Calculated properties

compound; space group; theory; result
Zn₅CaSe₂Te₄; P3m1; PBEsol; "cell volume (Z = 1) 335.4 Å³; volume per atom 27.95 Å³"
MgNiO2; P4/mmm; rigid-ion Morse (force field); "cell volume 37.42 Å³; number of formula units Z 1"
scheelite-type ZnCaF₄; -; PBEsol; cell volume (Z = 4) 303.1 Å³
ZnNdSbO; P4/nmm; HSE06; "cell volume 167.0 Å³; number of atoms in the cell 8"
HfNbO4; P21; MACE-MPA-0 (machine-learned potential); cell volume (12 atoms) 137.6 Å³
CaZn3O4; Amm2; RPBE; cell volume (Z = 2) 226.2 Å³
ZnCo₂Lu₃; P4/mmm; PBEsol; "cell volume (6 atoms) 106.4 Å³; volume per atom 17.74 Å³"
MgBaS₂; R3̄m; PW91; "cell volume (hexagonal axes) 299.0 Å³; number of atoms in the cell 12"